Computed values

GFN1-xTB (tight binding) run on Ge₅SiSn₂ [P3m1, #156] finished: unit cell volume = 207.6 Å³, number of formula units Z = 1
PBE+U run on BiCr₂O₆Sr [R3, #146] finished: unit cell volume (hexagonal axes) = 369.0 Å³, number of formula units Z = 3
mBEEF run on Cu₄LiZr [F4̄3m, #216] finished: unit cell volume (24 atoms) = 328.8 Å³
N12 run on O₆PtSiSr₂ [I4/m, #87] finished: unit cell volume = 218.7 Å³, number of formula units Z = 2
DFT-PBE run on Ti₂W₂Zr [I4/mmm, #139] finished: unit cell volume (10 atoms) = 177.9 Å³, volume per atom = 17.79 Å³
DFT (LDA) run on Mg₂ScY₃ [P4/mmm, #123] finished: unit cell volume (Z = 1) = 157.0 Å³, volume per atom = 26.16 Å³
PET-OMat-S (machine-learned potential) run on Hf₂N₃Ti₂ [R3m, #160] finished: unit cell volume (hexagonal axes, Z = 3) = 253.5 Å³
DFT-PBEsol run on O₆Ta₂V [P4₂/mnm, #136] finished: unit cell volume (18 atoms) = 203.2 Å³, volume per atom = 11.29 Å³
MACE-MPA-0 (machine-learned potential) run on C₂Si₃Sn₃ [Pmm2, #25] (remark: doubtful: it relaxed to a cell whose proportions differ from the given one's by over 8%) finished: unit cell volume = 157.1 Å³, number of formula units Z = 1
DFT-PBEsol run on AgLiO₄S [I4̄, #82] finished: unit cell volume (14 atoms) = 193.7 Å³
DFT (r2SCAN) run on ZrWIr6 [P-6m2] finished: unit cell volume (Z = 1) = 119.6 Å³, volume per atom = 14.95 Å³
DFT (r2SCAN) run on Be₇C₂N₂ [P4̄m2, #115] finished: unit cell volume (44 atoms) = 298.3 Å³, volume per atom = 6.780 Å³
DFT (r2SCAN) run on AgAs₂NaS₄ [P1, #1] finished: unit cell volume (Z = 1) = 175.0 Å³, volume per atom = 21.88 Å³
r²SCAN+U run on copper(II) hexafluorotitanate [P1̄, #2] finished: unit cell volume = 101.4 Å³, number of formula units Z = 1, volume per atom = 12.68 Å³
DFT (r2SCAN) run on KHo2CuSe4 [Cmcm] finished: unit cell volume = 807.4 Å³, number of atoms in the cell = 32
MACE-MPA-0 (machine-learned potential) run on HfFeCoNi [P4mm] finished: unit cell volume (Z = 1) = 55.38 Å³
r²SCAN+U run on Cl₆LiNa₂Ti [P1, #1] finished: unit cell volume (10 atoms) = 225.1 Å³
DFT (r2SCAN) run on C₅NSc₁₂ [C2/m, #12] finished: unit cell volume = 631.1 Å³, number of formula units Z = 2
r²SCAN+U run on CrGaO₃ [R3c, #161] finished: unit cell volume (hexagonal axes, 30 atoms) = 291.9 Å³
DFT (r2SCAN) run on GeS₄Tl₂Zn [I4̄2m, #121] finished: unit cell volume = 384.3 Å³, number of atoms in the cell = 16
DFT (r2SCAN) run on C₂N₂NbTaW₂ [Pmm2, #25] finished: unit cell volume = 85.30 Å³, number of formula units Z = 1
SevenNet-0 (machine-learned potential) run on NbNi₂V₅ [P4̄m2, #115] finished: unit cell volume (Z = 1) = 108.1 Å³, volume per atom = 13.52 Å³
PET-OMat-S (machine-learned potential) run on Fe3Ni3Au2 [P2/m] finished: unit cell volume (Z = 1) = 104.9 Å³, volume per atom = 13.11 Å³
hybrid DFT (HSE06) run on SrMgPd2Zn [I-4m2] finished: unit cell volume = 212.1 Å³, number of formula units Z = 2